Compound, Symmetry, System, Method, Remark, Result
hexagonal CaSb, "P-62m, No. 189", -, r²SCAN+rVV10, -, absorption of a small sphere in water (400 to 700 nm) 12 μm²/μm³; absorption of a small sphere in water (700 to 1350 nm) 1.7 μm²/μm³
ScVFe, Imma, -, r2SCAN meta-GGA, -, permittivity at 633 nm (ε1) -5.0; permittivity at 633 nm (ε2) 24
monoclinic Sb3N5, "C2/c, No. 15", -, PBEsol+D3, doubtful: it includes the strain energy of another functional's geometry, energy of formation 0.82 eV per atom
Cu2InScSe3S, P1, on the lattice of Cu2InAlSe3S, r2SCAN meta-GGA, -, lowest optical phonon at the zone centre (negative if imaginary) 46.33 cm⁻¹
orthorhombic Al4GaP5, "Imm2, No. 44", "Al_Ga center, in the growth environment that most promotes this defect", r²SCAN with HSE06 band edges, -, formation energy with Fermi level at valence band top (charge 0) -0.03 eV
tetragonal Bi3La4Te, "I4/mmm, No. 139", -, r²SCAN+rVV10, -, nearest neighbours (La–Bi) 3.27 Å; nearest neighbours (La–Te) 3.29 Å
tetragonal Ag2La2O2TeSe, "P4mm, No. 99", "H_i center, in the growth environment that most promotes this defect", r²SCAN with HSE06 band edges, further charges may be stable, formation energy with Fermi level at valence band top (charge +1) 0.80 eV; formation energy with Fermi level at valence band top (charge -1) 2.95 eV
orthorhombic SnCl3Br, "Pmn21, No. 31", P = 1.5 GPa, r²SCAN+D3(BJ), -, lowest optical phonon at the zone centre (negative if imaginary) 38.92 cm⁻¹